When K2TcF6 (P4_2/mnm) is calculated with r2SCAN shifted to the HSE06 gap, the direct-transition absorption onset at α = 1 × 10⁴ cm⁻¹ is 7.30 eV, the computed absorption onset energy minus bandgap is 2.79 eV, the direct-transition absorption onset at α = 10 × 10⁴ cm⁻¹ is 7.67 eV, the direct absorption coefficient at 589 nm is 0.00 per μm and the photovoltaic efficiency limit of a 0.5 μm film from direct optical transitions is 0.0 %.
We ran r2SCAN+rVV10 shifted to the HSE06 gap on C21H36O8 (P1) and found that its direct-transition absorption onset at α = 1 × 10⁴ cm⁻¹ is 6.61 eV, its computed absorption onset energy minus bandgap is 0.25 eV, its direct-transition absorption onset at α = 10 × 10⁴ cm⁻¹ is 7.54 eV, its direct absorption coefficient at 589 nm is 0.00 per μm and its photovoltaic efficiency limit of a 0.5 μm film from direct optical transitions is 0.0 %.
We ran r2SCAN shifted to the HSE06 gap on Li2ZnH4 (Pnma) and found that its direct-transition absorption onset at α = 1 × 10⁴ cm⁻¹ is 5.20 eV, its computed absorption onset energy minus bandgap is 0.79 eV, its direct-transition absorption onset at α = 10 × 10⁴ cm⁻¹ is 5.36 eV, its direct absorption coefficient at 589 nm is 0.00 per μm and its photovoltaic efficiency limit of a 0.5 μm film from direct optical transitions is 0.0 %.
We ran r2SCAN shifted to the HSE06 gap on Ba3Ga2TiO8 (P-3m1) and found that its direct-transition absorption onset at α = 1 × 10⁴ cm⁻¹ is 4.50 eV, its computed absorption onset energy minus bandgap is 0.22 eV, its direct-transition absorption onset at α = 10 × 10⁴ cm⁻¹ is 5.01 eV, its direct absorption coefficient at 589 nm is 0.00 per μm and its photovoltaic efficiency limit of a 0.5 μm film from direct optical transitions is 0.0 %.
We ran r2SCAN shifted to the HSE06 gap on Sr2SmSbO6 (P21/c) (remark: 4f levels left out) and found that its direct-transition absorption onset at α = 1 × 10⁴ cm⁻¹ is 6.03 eV, its computed absorption onset energy minus bandgap is 0.40 eV, its direct-transition absorption onset at α = 10 × 10⁴ cm⁻¹ is 6.39 eV, its direct absorption coefficient at 589 nm is 0.00 per μm and its photovoltaic efficiency limit of a 0.5 μm film from direct optical transitions is 0.0 %.
When LiMoSiO4 (Cmcm) is calculated with r2SCAN+U shifted to the HSE06 gap, the direct-transition absorption onset at α = 1 × 10⁴ cm⁻¹ is 3.98 eV, the computed absorption onset energy minus bandgap is 0.70 eV, the direct-transition absorption onset at α = 10 × 10⁴ cm⁻¹ is 4.53 eV, the direct absorption coefficient at 589 nm is 0.00 per μm and the photovoltaic efficiency limit of a 0.5 μm film from direct optical transitions is 0.2 %.
We ran r2SCAN+U shifted to the HSE06 gap on Rb3MnF5 (I4/mcm) and found that its direct-transition absorption onset at α = 1 × 10⁴ cm⁻¹ is 6.12 eV, its computed absorption onset energy minus bandgap is 0.82 eV, its direct-transition absorption onset at α = 10 × 10⁴ cm⁻¹ is 8.64 eV, its direct absorption coefficient at 589 nm is 0.00 per μm and its photovoltaic efficiency limit of a 0.5 μm film from direct optical transitions is 0.0 %.
When CsU(AsO4)2 (P-3m1) is calculated with r2SCAN+U shifted to the HSE06 gap, the direct-transition absorption onset at α = 1 × 10⁴ cm⁻¹ is 4.52 eV, the computed absorption onset energy minus bandgap is 0.59 eV, the direct-transition absorption onset at α = 10 × 10⁴ cm⁻¹ is 4.82 eV, the direct absorption coefficient at 589 nm is 0.00 per μm and the photovoltaic efficiency limit of a 0.5 μm film from direct optical transitions is 0.0 %.
We ran r2SCAN+rVV10 shifted to the HSE06 gap on TlGaAl2Cl8 (P-3m1) and found that its direct-transition absorption onset at α = 1 × 10⁴ cm⁻¹ is 5.39 eV, its computed absorption onset energy minus bandgap is 0.18 eV, its direct-transition absorption onset at α = 10 × 10⁴ cm⁻¹ is 5.60 eV, its direct absorption coefficient at 589 nm is 0.00 per μm and its photovoltaic efficiency limit of a 0.5 μm film from direct optical transitions is 0.0 %.
When C10H20Cl2N4Pd (P2_1/c) is calculated with r2SCAN+rVV10 shifted to the HSE06 gap, the direct-transition absorption onset at α = 1 × 10⁴ cm⁻¹ is 4.21 eV, the computed absorption onset energy minus bandgap is 0.65 eV, the direct-transition absorption onset at α = 10 × 10⁴ cm⁻¹ is 5.32 eV, the direct absorption coefficient at 589 nm is 0.00 per μm and the photovoltaic efficiency limit of a 0.5 μm film from direct optical transitions is 0.1 %.
When CaMg2Al6O12 (P-6) is calculated with r2SCAN shifted to the HSE06 gap, the direct-transition absorption onset at α = 1 × 10⁴ cm⁻¹ is 5.62 eV, the computed absorption onset energy minus bandgap is 0.49 eV, the direct-transition absorption onset at α = 10 × 10⁴ cm⁻¹ is 8.21 eV, the direct absorption coefficient at 589 nm is 0.00 per μm and the photovoltaic efficiency limit of a 0.5 μm film from direct optical transitions is 0.0 %.
We ran r2SCAN+rVV10 shifted to the HSE06 gap on Rb4H2ClF (P2/m) and found that its direct-transition absorption onset at α = 1 × 10⁴ cm⁻¹ is 4.93 eV, its computed absorption onset energy minus bandgap is 0.68 eV, its direct-transition absorption onset at α = 10 × 10⁴ cm⁻¹ is 5.07 eV, its direct absorption coefficient at 589 nm is 0.00 per μm and its photovoltaic efficiency limit of a 0.5 μm film from direct optical transitions is 0.0 %.